First-principles data

| crystal | symmetry | method | result |
|---|---|---|---|
| TiPtZn2 | P21/m | r²SCAN | N_3d(EF) of Ti in states/(eV·Ti atom) 0.92; N_5d(EF) of Pt in states/(eV·Pt atom) 0.18; N_3d(EF) of Zn in states/(eV·Zn atom) 0.010 |
| palladium chromium fluoride (PdCrF6) | P-1, triclinic | r2SCAN+U | conduction-band effective mass at 19° from the c axis 15 mₑ |